Calculated properties

Na2InAlTe4 (space group I-42m) was studied in HSEsol, where its total spin moment equals 0.00 μB per formula unit. Within TM, MnRhNiAl (space group F-43m) is found to have a magnetic moment of 4.62 μB/formula unit. Sc2CuS2Te2O14 (space group P-1) was studied in r²SCAN (remark: another spin order may be lower), where its total magnetic moment per formula unit equals 1.00 μB. CaNi4S8 (space group R-3m) was studied in GGA-PBE (remark: not the ground state), where its magnetic moment equals 1.64 μB per formula unit.